We ran r²SCAN on Ca3Ni2 [Cmmm] and found that its unit cell volume (10 atoms) is 255.3 Å³ and its volume per atom is 25.53 Å³.
We ran MACE-MPA-0 (machine-learned potential) on AuCrO2 [C2/m] (remark: doubtful) and found that its conventional cell volume is 102.0 Å³ and its number of atoms in the cell is 8.
When W2MoS6 [Cm] is calculated with PBE+D3(BJ), the unit cell volume (Z = 2) is 311.3 Å³.
When Zr2MnCoSe2 [R3m] is calculated with MACE-MPA-0 (machine-learned potential), the volume of the unit cell (hexagonal axes) is 308.8 Å³ and the number of formula units Z is 3.
When ordered RbSe1.25S0.75 [C2/m] is calculated with r²SCAN+rVV10, the cell volume V (24 atoms) is 804.0 Å³.
We ran r²SCAN on CuBS2 [C222] and found that its unit cell volume is 562.8 Å³ and its number of atoms in the cell is 40.
When ordered KTa0.5Nb0.5O3 [Fm-3m] is calculated with LDA, the volume of the conventional unit cell is 494.5 Å³ and the number of atoms in the cell is 40.
When Ba2MgO3 [Immm] is calculated with HSE06 (remark: doubtful: two programs disagree under PBEsol), the unit-cell volume is 203.2 Å³, the number of atoms in the cell is 12 and the volume per atom is 16.94 Å³.
We ran r²SCAN on Mg4Ga2AsPN8 [Pm] and found that its unit cell volume is 181.9 Å³ and its number of atoms in the cell is 16.
When zinc-blende SnGe is calculated with PBE, the cell volume is 241.2 Å³, the number of formula units Z is 4 and the volume per atom is 30.15 Å³.
We ran r²SCAN on NiPdZn2 [P4/mmm] and found that its unit-cell volume (Z = 1) is 51.04 Å³.
When L12 AuAg3 [Pm-3m] is calculated with PBE, the cell volume is 70.67 Å³, the number of formula units Z is 1 and the volume per atom is 17.67 Å³.